Computed values

Q: What does optB88-vdW give for PdSnBi2 in Cmmm?
A: The unit cell volume is 224.1 Å³, the number of formula units Z is 2 and the volume per atom is 28.02 Å³.

Task: estimate the PBEsol result for columbium carbide (NbC) in P-6m2, No. 187.
Answer: cell volume V 22.70 Å³ and number of formula units Z 1

Task: estimate the PBEsol result for Zr2CoIr3In2 in C222.
Answer: unit cell volume 262.1 Å³ and number of formula units Z 2

Q: What does MS-B86bl give for dipotassium tetrachloroplatinate (K2PtCl4) in P4/mmm, No. 123?
A: The cell volume V is 230.7 Å³, the number of formula units Z is 1 and the volume per atom is 32.96 Å³.

Q: What does PBE give for GeSi2Sn in P3m1, No. 156?
A: The unit cell volume (4 atoms) is 100.5 Å³ and the volume per atom is 25.13 Å³.

Task: estimate the HSE06 result for Ba3CdGe3Sr3Zn2 in Imm2, No. 44.
Answer: cell volume 763.8 Å³, number of formula units Z 2 and volume per atom 31.83 Å³

Task: estimate the r2SCAN+U result for lithium rhenate(VII) (LiReO4) in P63mc, No. 186.
Answer: unit cell volume 300.2 Å³ and number of formula units Z 2

Q: What does PBEsol give for CdHg2MgTe4 in R3m, No. 160?
A: The cell volume V (hexagonal axes) is 819.4 Å³ and the number of formula units Z is 3.

Q: What does r2SCAN give for Ag3CaZn in I4mm, No. 107?
A: The cell volume (Z = 2) is 207.9 Å³.

Q: What does MACE-MPA-0 (machine-learned potential) give for L12 AgCu3?
A: The unit cell volume (Z = 1) is 54.31 Å³ and the volume per atom is 13.58 Å³.

Task: estimate the r2SCAN result for Co2CrGe in Fm-3m, No. 225.
Answer: volume of the conventional unit cell 184.0 Å³ and number of atoms in the cell 16

Q: What does HSE06 give for Ir3Sb3Ta2Zn in Imm2, No. 44?
A: The unit cell volume (Z = 2) is 351.7 Å³.

Q: What does r2SCAN+rVV10 give for sodium tin tribromide (NaSnBr3) in R3c, No. 161?
A: The conventional cell volume (hexagonal axes) is 971.4 Å³ and the number of atoms in the cell is 30.

Task: estimate the PBE result for F6ScY in Imma, No. 74.
Answer: cell volume V (32 atoms) 742.7 Å³ and volume per atom 23.21 Å³

Q: What does r2SCAN+rVV10 give for trithorium tetranitride (Th3N4) in R-3m, No. 166?
A: The conventional cell volume (hexagonal axes, Z = 3) is 353.4 Å³.

Task: estimate the r2SCAN result for Li2Ca6Tl in P-62m.
Answer: volume of the conventional unit cell 323.5 Å³ and number of formula units Z 1

Task: estimate the optB88-vdW result for Ag2TeBr6 in R-3.
Answer: unit cell volume (hexagonal axes, Z = 3) 798.0 Å³ and volume per atom 29.56 Å³

Q: What does HSE06 give for Hf3O12Sn4Ti in Pm, No. 6?
A: The unit cell volume (20 atoms) is 279.2 Å³.

Task: estimate the PBEsol result for RuTaVW in F-43m, No. 216.
Answer: cell volume V (16 atoms) 237.6 Å³

Q: What does r2SCAN give for Ru5Pt2 in Immm?
A: The conventional cell volume is 196.4 Å³, the number of atoms in the cell is 14 and the volume per atom is 14.03 Å³.

Task: estimate the LDA result for 2H-aluminum monophosphide.
Answer: unit cell volume (4 atoms) 80.36 Å³

Task: estimate the r2SCAN result for Ni3Cu3Ga2 in Pmmm.
Answer: volume of the conventional unit cell 92.00 Å³, number of formula units Z 1 and volume per atom 11.50 Å³

Task: estimate the PET-OMat-S (machine-learned potential) result for Ni7Sn in P-6m2, No. 187.
Answer: unit cell volume 95.08 Å³, number of formula units Z 1 and volume per atom 11.89 Å³

Q: What does HSE06 give for CoNi3Mn2 in P3m1 (remark: doubtful)?
A: The unit cell volume is 80.75 Å³ and the number of atoms in the cell is 6.